cubic Zr-Ru-Ga compound Zr6Ru7Ga17 (Fm-3m) / r2SCAN / volume of the conventional unit cell (120 atoms): 1895 Å³
Na2UO4 (Pbam) / HSE06 / volume of the conventional unit cell: 195.5 Å³ / number of atoms in the cell: 14
monoclinic Sc-Hf-Fe-Al compound ScHfFe2Al4 (Pm) / r2SCAN / volume of the conventional unit cell (8 atoms): 128.9 Å³
cubic Fe-Mn compound FeMn (Pm-3m) / BEEF-vdW / volume of the conventional unit cell (Z = 1): 22.42 Å³